BaGa2Te4 (space group Cccm); r2SCAN meta-GGA; magnetic moment 0.00 μB/formula unit
BaNi2Sb2 (space group C2/m); r2SCAN meta-GGA; magnetic moment per formula unit 0.00 μB
CoNiPt (space group Imm2); DFT (PBE); magnetic moment 2.82 μB per formula unit
CoO (space group P42/mmc); PBEsol+SOC; total magnetic moment 0.46 μB/formula unit